Computed values

| formula | space group | case | method | remark | enthalpy of formation [eV per atom] |
|---|---|---|---|---|---|
| tetragonal ZnNaP | P4/nmm | - | vdW-DF3-opt2 | - | -0.4 |
| cubic BiMn$_{6}$O$_{12}$P | F$\bar{4}$3m | - | r²SCAN | - | -2.0 |
| monoclinic Re$_{2}$Mn$_{3}$Cl$_{14}$ | C2 | - | r²SCAN+rVV10 | - | -1.3 |
| trigonal Cu$_{4}$LaPO | P$\bar{3}$m1 | - | r²SCAN+rVV10 | - | -1.1 |
| L12 AuPd3 | Pm-3m | - | PBEsol | - | -0.1 |
| hexagonal InTi$_{2}$N | P6$_{3}$/mmc | - | r²SCAN | - | -1.2 |
| trigonal HfSSe | P$\bar{3}$m1 | P$\bar{3}$m1 atomic arrangement with 38% mixed pairs | r²SCAN | doubtful: it includes the strain energy of another functional's geometry | -1.7 |
| cubic NbK$_{3}$S$_{4}$ | I$\bar{4}$3m | - | r²SCAN | - | -1.4 |
| tetragonal V$_{7}$O$_{5}$ | I4/mmm | - | r²SCAN | - | -1.8 |
| Sc2AlN3 | I4/mmm | - | LDA | - | -2.2 |
| orthorhombic PtSiO$_{4}$ | Cmcm | - | PBE | - | -1.4 |
| Ta2NbN3 | P-6m2 | - | PBEsol | - | -1.4 |
| trigonal PtCs$_{2}$F$_{6}$ | P$\bar{3}$m1 | - | r²SCAN | - | -2.4 |
| rhombohedral TiKSe$_{2}$ | R3m | - | MACE-MPA-0 (machine-learned potential) | - | -1.2 |
| trigonal AlGaPSb | P3m1 | - | PBE | - | -0.3 |
| orthorhombic Ta$_{2}$NaO$_{4}$N | Cmmm | - | r²SCAN+rVV10 | - | -2.6 |
| PuHfNi2 | Amm2 | - | r²SCAN | - | -0.3 |
| orthorhombic Zn$_{6}$Ni$_{2}$La$_{3}$ | Immm | - | PBE | - | -0.3 |
| Li3LaBi2 | P-3m1 | - | r²SCAN | - | -0.9 |
| cubic Hg$_{2}$Li$_{2}$S$_{3}$ | I2$_{1}$3 | - | HSE06+D3 | - | -0.7 |
| rhombohedral SnCsF$_{3}$ | R3m | - | r²SCAN+rVV10 | - | -2.7 |
| cubic AlY$_{3}$F$_{12}$ | Im$\bar{3}$m | - | MS2 | doubtful: it includes the strain energy of another functional's geometry | -3.8 |
| K3NbO2S2 | Fmm2 | - | HSEsol | - | -1.8 |
| BaInAlSe4 | Ama2 | - | r²SCAN+rVV10 | - | -1.4 |